Calculated properties

crystal & symmetry & method & result \\
\hline
ZrTiAuIn & P4mm, tetragonal & DFT (r2SCAN) & conventional cell volume 77.48 Å³; number of atoms in the cell 4 \\
YSc2Ga3N6 & P3m1, trigonal & PET-MAD-S 1.6 (machine-learned potential) & unit cell volume (12 atoms) 130.1 Å³ \\